Simulation summary

## CuAl2-type Zr2Ni
r2SCAN+D4 results
unit cell volume: 218.5 Å³
number of atoms in the cell: 12
volume per atom: 18.21 Å³

## ω-titanium
rev-vdW-DF2 results
volume of the unit cell (3 atoms): 50.37 Å³

## Ti3TlN in No. 221
DFT (PBEsol) results
unit cell volume: 71.88 Å³
number of formula units Z: 1

## MgTaF6 in No. 2
r2SCAN meta-GGA results
volume of the unit cell: 111.6 Å³
number of formula units Z: 1
volume per atom: 13.95 Å³